r2SCAN+rVV10 run on 2D heterostructure WSeS/SnSe₂ finished: binding energy = 15.1 meV/Å², spacing = 3.41 Å, interface dipole = 0.0146 eV
r²SCAN run on monoclinic GaAlAs₂ (P2/m) finished: transverse speed of sound in a polycrystal = 3.112 km/s, elastic Debye temperature = 359.0 K